Computed values

Formula & Space group & Functional & Calculated layer band gap [eV] \\
\hline
InTe & R3m & DFT-HSE06 & 2.33 \\
InSbTe$_3$ & Pnma & DFT-HSE06 & 1.21 \\
C4H6ClN3Zn & P21/c & DFT-HSE06 & 6.10 \\
Mg(NO$_3$)$_2$·2H$_2$O & P2$_1$/c & DFT-HSE06 & 5.64 \\